Benchmark for rock-salt VN (Fm-3m)

Formation energy: calculated: vdW-DF2 -0.924 eV/atom; BEEF-vdW, with its ensemble's spread -0.888 eV/atom; PET-OMAD-S (machine-learned potential) -1.202 eV/atom; PET-MAD-S 1.6 (machine-learned potential) -1.177 eV/atom; DFT-HSE06 -1.324 eV/atom; OFR2 -1.178 eV/atom; DFT-PBE -0.995 eV/atom; r2SCAN+D4 -1.304 eV/atom; DFT-PBEsol -1.201 eV/atom; DFT (LDA) -1.421 eV/atom; revTPSS -1.064 eV/atom; DFT-r2SCAN -1.223 eV/atom; WC -1.106 eV/atom; r2SCAN+D3 -1.272 eV/atom | experiment: -217.3 kJ/mol, or -1.126 eV/atom (formation enthalpy, B1); -52 kcal/mol, or -1.13 eV/atom (formation enthalpy, 298 K); -217.5 kJ/mol, or -1.127 eV/atom (formation enthalpy, 298 K); -217.1 kJ/mol, or -1.125 eV/atom (formation enthalpy, 298.15 K)
Lattice constant a: calculated: optB86b-vdW 4.097 Å; DFT (LDA) 4.042 Å; DFT-HSE06 4.182 Å; DFT-PBE 4.118 Å; DFT-r2SCAN 4.106 Å; r2SCAN+D3 4.128 Å; revPBE+D3 4.059 Å; OFR2 4.09 Å; r2SCAN-L 4.145 Å; AM05 4.067 Å; PBE0 4.183 Å; DFT-PBEsol 4.076 Å; rev-vdW-DF2 4.099 Å; BLYP 4.179 Å | experiment: 4.14 Å (cF8); 4.136 Å (293 K); 4.128 Å (NaCl type)
Cohesive energy: calculated: r2SCAN+rVV10 6.16 eV/atom; DFT-r2SCAN 5.95 eV/atom; the RPA on formation and cohesion (on PBE's orbitals) 5.98 eV/atom; DFT-PBE 6.3 eV/atom | experiment: 6.24 eV per atom (NaCl type); 6.395 eV per atom (NaCl type)